DFT results

DFT-r2SCAN gives AlNb$_2$Ti (Ama2) a ρ of 6.30 g/cc, a crystal binding energy relative to isolated atoms of 5.52 eV atom⁻¹ and an electronic density of states at the Fermi level N(E$_F$) of 1.20 per eV per atom.
DFT-r2SCAN gives PdCoCrSrP$_3$ (Pnma) a ρ of 5.50 g/cc, an energy relative to competing phases of 187 meV atom⁻¹, a crystal binding energy relative to isolated atoms of 4.08 eV atom⁻¹ and an electronic density of states at the Fermi level N(E$_F$) of 0.27 per eV per atom.